First-principles data

Crystal  Space group  Case  Method  Remark  Result
MgCd2S3  Imm2  S-on-Cd antisite defect (S_Cd)  r²SCAN with HSE06 band edges  -  E(2+/+) - E_VBM 0.26 eV; E_CBM - E(2+/+) 2.52 eV; E(+/0) - E_VBM 0.80 eV; E_CBM - E(+/0) 1.98 eV; E(0/−) - E_VBM 1.93 eV; E_CBM - E(0/−) 0.85 eV
lead bromide iodide (PbIBr)  Pnma  substitutional Bi on the Pb site (Bi_Pb)  r²SCAN+rVV10 with HSE06 band edges  further charges may be stable  E(+/−) - E_VBM 2.37 eV; E_CBM - E(+/−) 0.89 eV; E(−/3−) - E_VBM 2.69 eV; E_CBM - E(−/3−) 0.56 eV
Zn2SiO4  I-42d  Al on Zn's site  r²SCAN with HSE06 band edges  -  E(+/0) - E_VBM 4.67 eV; E_CBM - E(+/0) 0.06 eV
BaZrO3  I4/mcm  Al on Zr's site  r²SCAN with HSE06 band edges  -  E(0/−) - E_VBM 0.93 eV; E_CBM - E(0/−) 3.77 eV
Ag2InAlSe4  I-4  H in an interstitial position (H_i)  r²SCAN+rVV10 with HSE06 band edges  -  E(+/−) - E_VBM 1.26 eV; E_CBM - E(+/−) 0.34 eV
orthorhombic-I HfO2  Pbca  O vacancy, site 8c at 0.0 0.02 0.74  DD-RSH-CAM  further charges may be stable  E(2+/+) - E_VBM 4.57 eV; E_CBM - E(2+/+) 2.42 eV; E(+/0) - E_VBM 4.63 eV; E_CBM - E(+/0) 2.36 eV; E(0/−) - E_VBM 6.17 eV; E_CBM - E(0/−) 0.82 eV
Th2Se5  Pbcn  substitutional Br on the Se site (Br_Se), 4c position, (x, y, z) = (0, 0.75, 0.25)  HSE06  further charges may be stable  E(+/0) - E_VBM 1.36 eV; E_CBM - E(+/0) 0.00 eV
BaW2TeO9  P21  K on Ba's site  r²SCAN with HSE06 band edges  -  E(0/−) - E_VBM 0.97 eV; E_CBM - E(0/−) 3.64 eV
SrCa2P2  P-3m1  interstitial Sr  r²SCAN+rVV10 with HSE06 band edges  further charges may be stable  E(2+/+) - E_VBM 2.07 eV; E_CBM - E(2+/+) 0.25 eV; E(+/0) - E_VBM 2.26 eV; E_CBM - E(+/0) 0.06 eV
olivine-type magnesium thioaluminate  -  substitutional N on the S site (N_S), 4c position, (x, y, z) = (0.42, 0.25, 0.29)  HSE06  further charges may be stable  E(0/−) - E_VBM 0.67 eV; E_CBM - E(0/−) 3.39 eV
ordered GaAs0.875P0.125  F-43m  As monovacancy (V_As), crystallographic site 4a located at 0, 0, 0  r²SCAN with HSE06 band edges  further charges may be stable  E(+/0) - E_VBM 1.48 eV; E_CBM - E(+/0) 0.01 eV
MnP4  Cc  S on P's site, site 4a at 0.2 0.25 0.44  r²SCAN with HSE06 band edges  further charges may be stable  E(+/0) - E_VBM 1.08 eV; E_CBM - E(+/0) 0.64 eV
RhSbS3  Pnma  substitutional F on the S site (F_S), 4c position, (x, y, z) = (0.17, 0.25, 0.49)  r²SCAN with HSE06 band edges  -  E(+/−) - E_VBM 0.87 eV; E_CBM - E(+/−) 0.37 eV; E(−/2−) - E_VBM 0.98 eV; E_CBM - E(−/2−) 0.26 eV
Sr2MgSb2  Cmc21  Ni on Mg's site  HSE06  -  E(0/−) - E_VBM 0.54 eV; E_CBM - E(0/−) 0.82 eV
V2O3(SeO3)2  P21/c  substitutional S on the O site (S_O), Wyck. 4e, frac. coords [0.06, 0.54, 0.84]  DD-RSH-CAM  further charges may be stable  E(4+/2+) - E_VBM 2.28 eV; E_CBM - E(4+/2+) 2.38 eV; E(2+/0) - E_VBM 2.47 eV; E_CBM - E(2+/0) 2.19 eV
Ca3BN3  P4/mmm  Ca monovacancy (V_Ca), Wyckoff site 2h, x = 0.5, y = 0.5, z = 0.28  HSE06  -  E(0/−) - E_VBM 0.05 eV; E_CBM - E(0/−) 1.28 eV; E(−/2−) - E_VBM 0.20 eV; E_CBM - E(−/2−) 1.13 eV
CdInPS  R3m  substitutional Li on the Cd site (Li_Cd)  r²SCAN+rVV10 with HSE06 band edges  further charges may be stable  E(0/−) - E_VBM 0.28 eV; E_CBM - E(0/−) 1.30 eV
Ru3Al2Si3  P-1  native Al interstitial (Al_i)  HSE06  -  E(3+/+) - E_VBM 0.31 eV; E_CBM - E(3+/+) 0.29 eV
BiAl2Se4  P4/nnc  substitutional As on the Se site (As_Se)  HSE06  -  E(+/0) - E_VBM 0.65 eV; E_CBM - E(+/0) 2.37 eV; E(0/−) - E_VBM 0.84 eV; E_CBM - E(0/−) 2.18 eV
Rb2Zn2AsP  P-6m2  Zn monovacancy (V_Zn), Wyckoff 1f, x = 2/3, y = 1/3, z = 0.5  r²SCAN+rVV10 with HSE06 band edges  further charges may be stable  E(−/2−) - E_VBM 1.15 eV; E_CBM - E(−/2−) 0.03 eV
orthorhombic lanthanum gallate  Pnma  H in an interstitial position (H_i)  HSE06  -  E(+/−) - E_VBM 4.24 eV; E_CBM - E(+/−) 1.18 eV
TiSn9O20  C2/m  native Sn interstitial (Sn_i)  DD-RSH-CAM  further charges may be stable  E(4+/3+) - E_VBM 3.08 eV; E_CBM - E(4+/3+) 1.39 eV
ordered SrSe0.25S0.75  C2/m  S monovacancy (V_S), Wyck. 2d, x/a = 0, y/b = 0.5, z/c = 0.5  HSE06  further charges may be stable  E(2+/+) - E_VBM 1.68 eV; E_CBM - E(2+/+) 1.59 eV; E(+/0) - E_VBM 2.76 eV; E_CBM - E(+/0) 0.51 eV
As2Se2S  C2/m  substitutional N on the Se site (N_Se), Wyck. 4i, x/a = 0.27, y/b = 0, z/c = 0.33  r²SCAN+rVV10 with HSE06 band edges  further charges may be stable  E(+/−) - E_VBM 0.10 eV; E_CBM - E(+/−) 1.01 eV
non-crystalline InGaZnO4  -  substitutional Tl on the Ga site (Tl_Ga), arithmetic mean over sites  r²SCAN  the same calculation in HSE06 failed its lab check; a learned potential made the glass  E(+/0) - E_VBM 0.00 eV; E(0/−) - E_VBM 1.98 eV; E(−/2−) - E_VBM 1.40 eV; E(0/2−) - E_VBM 1.72 eV
ordered Sr0.5Ca0.5F2  R-3m  Sr monovacancy (V_Sr)  r²SCAN with HSE06 band edges  further charges may be stable  E(+/0) - E_VBM 1.09 eV; E_CBM - E(+/0) 7.95 eV; E(0/−) - E_VBM 1.57 eV; E_CBM - E(0/−) 7.47 eV; E(−/2−) - E_VBM 1.85 eV; E_CBM - E(−/2−) 7.19 eV
K3Cd2SbO6  C2/m  O monovacancy (V_O), Wyck. 4i, x/a = 0.27, y/b = 0, z/c = 0.69  DD-RSH-CAM  further charges may be stable  E(2+/+) - E_VBM 3.31 eV; E_CBM - E(2+/+) 1.59 eV; E(+/0) - E_VBM 3.57 eV; E_CBM - E(+/0) 1.34 eV
zinc(II) oxide (ZnO)  P63mc  Li in an interstitial position (Li_i)  r²SCAN with HSE06 band edges  -  E(+/0) - E_VBM 2.41 eV; E_CBM - E(+/0) 0.03 eV
amorphous HfSiO4  -  Co on Si's site, mean over sites  r²SCAN  the same calculation in HSE06 failed its lab check; a learned potential made the glass  E(+/0) - E_VBM 0.29 eV; E(0/−) - E_VBM 1.55 eV; E(−/2−) - E_VBM 2.28 eV; E(2−/3−) - E_VBM 4.43 eV; E(+/−) - E_VBM 0.92 eV
Hf2RhIrAs2  Pm  substitutional Se on the As site (Se_As), Wyckoff position 1b at (0.12, 0.5, 0.88)  r²SCAN with HSE06 band edges  -  E(+/0) - E_VBM 0.56 eV; E_CBM - E(+/0) 0.00 eV
amorphous In2O3  -  interstitial Cu, mean over sites  HSE06  this method failed its lab check; a learned potential made the glass; often metastable  E(2+/+) - E_VBM 2.11 eV; E_CBM - E(2+/+) 0.01 eV
Cu2CdGeSeS3  Cm  substitutional F on the S site (F_S), crystallographic site 2a located at 0.89, 0, 0.75  HSE06  -  E(+/−) - E_VBM 1.00 eV; E_CBM - E(+/−) 0.41 eV